CuSiO3·H2O dioptase by r²SCAN+U -> magnetic moment per atom 0.00 μB/atom